| Crystal | Functional | Remark | Result |
|---|---|---|---|
| Ca contact to GaSb(110) | r2SCAN with HSE06 band edges | this method failed a lab check: a barrier's change between two contacts on one III–V crystal; this method failed a lab check: a barrier's change between two nitrides or other such compounds on Si or Ge | electron barrier 0.348 eV; hole barrier 0.189 eV |
| ScAs contact to InAlP$_{2}$(110) | r2SCAN with HSE06 band edges | this method failed a lab check: a barrier's change between two contacts on one III–V crystal; this method failed a lab check: a barrier's change between two nitrides or other such compounds on Si or Ge | electron barrier 1.04 eV; hole barrier 1.20 eV |
| TiN contact to AlAs(001) | r2SCAN with HSE06 band edges | this method failed a lab check: a barrier's change between two contacts on one III–V crystal; this method failed a lab check: a barrier's change between two nitrides or other such compounds on Si or Ge | electron barrier 1.12 eV; hole barrier 0.87 eV |
| FeB$_{4}$ contact to AlN(10$\bar{1}$0) | r2SCAN with HSE06 band edges | this method failed its lab check | electron barrier 2.74 eV; hole barrier 2.87 eV |
| P4/mmm Sr2Nb5O9(001) on Pnma SrHfO3(010) | r2SCAN+rVV10 with HSE06 band edges | this method failed a lab check: a barrier's change between two metals on one substrate | electron barrier 1.07 eV; hole barrier 4.67 eV |
| P63/mmc Zr2InN(0001) on Fm-3m CaO(100) | r2SCAN+rVV10 with HSE06 band edges | this method failed a lab check: a barrier's change between two metals on one substrate | electron barrier 1.40 eV; hole barrier 3.91 eV |
| Ta(110) on AlF3(10−10) (rhombohedral trifluoride structure) | r2SCAN+rVV10 with HSE06 band edges | - | electron barrier 3.32 eV |
| HfSi contact to Si(100), with interfacial W | r2SCAN with HSE06 band edges | this method failed its lab check | electron barrier 0.44 eV; hole barrier 0.68 eV |